1. RbTl2RuF8 in P2/m: r²SCAN hole mass (along b) 1.1 m_e, hole mass (at 16° from the normal to the bc plane) 4.1 m_e, hole mass (at 16° from c) 9.4 m_e
2. Ga2CuLiS4 in I-4, no. 82: r²SCAN hole mass (in the ab plane) 1.6 m_e, hole mass (along c) 1.7 m_e
3. C13H10BrClN2PdS in P-1, no. 2: r²SCAN+rVV10 hole mass (at 3° from [1−1−1]) 2.2 m_e, hole mass (at 27° from [111]) 27 m_e, hole mass (at 12° from [01−1]) 49 m_e
4. Cs5BrF4 in C2/m, no. 12: r²SCAN+rVV10 hole mass (along b) 1.0 m_e